1. Br3 C2 La3 in No. 20: r2SCAN+rVV10 minimum C–C interatomic distance 1.39 angstrom, shortest La–C bond length 2.33 angstrom, shortest La–Br bond length 3.06 angstrom